Simulation summary

We ran MACE-MPA-0 (machine-learned potential) on titanium oxide (Ti3O) (#63) and found that its ΔEf is -1.25 eV/atom.
When Ta2ZnCaKN5 (#9) is calculated with HSE06, the ΔEf is -0.89 eV/atom.
When La2InTe (R-3m) is calculated with LDA (remark: doubtful: it includes the strain energy of another functional's geometry), the ΔEf is -0.92 eV/atom.
We ran r2SCAN on AgTaP4O13 (#19) and found that its ΔEf is -2.29 eV/atom.
When cesium calcium cerium sulfide (Cs3CaCe3S8) (#166) is calculated with r2SCAN+rVV10, the ΔEf is -2.02 eV/atom.
When Ba2ZnSnTe5 (Cmc21) is calculated with r2SCAN+rVV10, the ΔEf is -1.07 eV/atom.
We ran PBEsol on WPb3S4Se4 (R3m) and found that its ΔEf is -0.28 eV/atom.
When La2AgGa3 intermetallic (#156) is calculated with r2SCAN, the ΔEf is -0.64 eV/atom.